ordered Mg0.8Hg0.2S [R3m, No. 160] was studied in r2SCAN (remark: signs depend on the cell's orientation), where its linear EO (Pockels) coefficient r22 equals -4.76 pm/V, its linear EO (Pockels) coefficient r51 equals -2.11 pm/V, its linear EO (Pockels) coefficient r13 equals -1.60 pm/V and its linear EO (Pockels) coefficient r33 equals 0.42 pm/V. Within r2SCAN, Cu2CdSiSe2S2 [C2, No. 5] (remark: signs depend on the cell's orientation) is found to have a linear EO (Pockels) coefficient r41 of 0.73 pm/V and a linear EO (Pockels) coefficient r22 of 0.39 pm/V. ZnInGaSe3S [P1, No. 1] was studied in r²SCAN and r²SCAN+rVV10 (remark: signs depend on the cell's orientation), where its linear EO (Pockels) coefficient r41 equals -3.55 pm/V, its linear EO (Pockels) coefficient r52 equals -3.54 pm/V, its linear EO (Pockels) coefficient r63 equals -3.13 pm/V, its linear EO (Pockels) coefficient r53 equals 0.43 pm/V, its linear EO (Pockels) coefficient r11 equals 0.29 pm/V and its linear EO (Pockels) coefficient r21 equals -0.24 pm/V. ordered Cd0.25Zn0.75Se [P-4m2, No. 115] was studied in r²SCAN and r²SCAN+rVV10 (remark: signs depend on the cell's orientation), where its linear EO (Pockels) coefficient r51 equals 2.84 pm/V and its linear EO (Pockels) coefficient r13 equals 2.58 pm/V. Within r2SCAN, La3Bi5O12 [I-43m, No. 217] (remark: signs depend on the cell's orientation) is found to have a linear EO (Pockels) coefficient r41 of -2.84 pm/V. Within r²SCAN and r²SCAN+rVV10, MgGa2Te2Se2 [C2] (remark: signs depend on the cell's orientation) is found to have a linear EO (Pockels) coefficient r12 of 4.30 pm/V, a linear EO (Pockels) coefficient r43 of -4.17 pm/V, a linear EO (Pockels) coefficient r61 of 3.89 pm/V, a linear EO (Pockels) coefficient r32 of -3.33 pm/V, a linear EO (Pockels) coefficient r52 of 0.77 pm/V and a linear EO (Pockels) coefficient r41 of 0.75 pm/V. Within r²SCAN and r²SCAN+rVV10, ordered CuGaTe1.5S0.5 [C2, No. 5] (remark: signs depend on the cell's orientation) is found to have a linear EO (Pockels) coefficient r61 of 2.67 pm/V and a linear EO (Pockels) coefficient r22 of -0.83 pm/V.